Simulation summary

| Formula | Space group | Method | Result |
|---|---|---|---|
| Al2Au2AgSc | P-3m1 | DFT-r2SCAN | interband imaginary permittivity ε″ at 0.5 eV 51; interband imaginary permittivity ε″ at 0.75 eV 65; interband imaginary permittivity ε″ at 1 eV 34; interband imaginary permittivity ε″ at 1.25 eV 22; interband imaginary permittivity ε″ at 1.5 eV 20; interband imaginary permittivity ε″ at 2 eV 16 |
| Mo3WTe2Se4S2 | P3m1 | r2SCAN+rVV10 | interband imaginary permittivity ε″ at 0.5 eV 0.02; interband imaginary permittivity ε″ at 0.75 eV 0.08; interband imaginary permittivity ε″ at 1 eV 0.43; interband imaginary permittivity ε″ at 1.25 eV 2.0; interband imaginary permittivity ε″ at 1.5 eV 4.3; interband imaginary permittivity ε″ at 2 eV 9.3 |
| SnRu3Sc2 | P-3m1 | DFT-r2SCAN | interband imaginary permittivity ε″ at 0.5 eV 58; interband imaginary permittivity ε″ at 0.75 eV 30; interband imaginary permittivity ε″ at 1 eV 20; interband imaginary permittivity ε″ at 1.25 eV 13; interband imaginary permittivity ε″ at 1.5 eV 9.1; interband imaginary permittivity ε″ at 2 eV 15 |
| PdNiHf | I4mm | DFT-r2SCAN | interband imaginary permittivity ε″ at 0.5 eV 37; interband imaginary permittivity ε″ at 0.75 eV 27; interband imaginary permittivity ε″ at 1 eV 18; interband imaginary permittivity ε″ at 1.25 eV 15; interband imaginary permittivity ε″ at 1.5 eV 13; interband imaginary permittivity ε″ at 2 eV 11 |
| SnAlPt2Ba | P21/m | DFT-r2SCAN | interband imaginary permittivity ε″ at 0.5 eV 73; interband imaginary permittivity ε″ at 0.75 eV 46; interband imaginary permittivity ε″ at 1 eV 32; interband imaginary permittivity ε″ at 1.25 eV 27; interband imaginary permittivity ε″ at 1.5 eV 21; interband imaginary permittivity ε″ at 2 eV 13 |
| Al3IrZr3Si2 | P-62m | DFT-r2SCAN | interband imaginary permittivity ε″ at 0.5 eV 54; interband imaginary permittivity ε″ at 0.75 eV 40; interband imaginary permittivity ε″ at 1 eV 32; interband imaginary permittivity ε″ at 1.25 eV 23; interband imaginary permittivity ε″ at 1.5 eV 19; interband imaginary permittivity ε″ at 2 eV 26 |
| PdCaSb2 | Cmcm | r2SCAN+rVV10 | interband imaginary permittivity ε″ at 0.5 eV 61; interband imaginary permittivity ε″ at 0.75 eV 25; interband imaginary permittivity ε″ at 1 eV 16; interband imaginary permittivity ε″ at 1.25 eV 15; interband imaginary permittivity ε″ at 1.5 eV 12; interband imaginary permittivity ε″ at 2 eV 11 |
| Al4Pd4Ca3 | I-43m | DFT-r2SCAN | interband imaginary permittivity ε″ at 3 eV 7.3; interband imaginary permittivity ε″ at 5 eV 3.9 |
| La6SbS5 | C2/m | r2SCAN+rVV10 | interband imaginary permittivity ε″ at 3 eV 3.9; interband imaginary permittivity ε″ at 5 eV 4.9 |
| VMnGa2 | P4/mmm | DFT-r2SCAN | interband imaginary permittivity ε″ at 3 eV 15; interband imaginary permittivity ε″ at 5 eV 10 |
| GaY2Si3 | Imm2 | DFT-r2SCAN | interband imaginary permittivity ε″ at 3 eV 13; interband imaginary permittivity ε″ at 5 eV 9.1 |
| BaPd3Si2 | C2/m | DFT-r2SCAN | interband imaginary permittivity ε″ at 3 eV 7.1; interband imaginary permittivity ε″ at 5 eV 5.5 |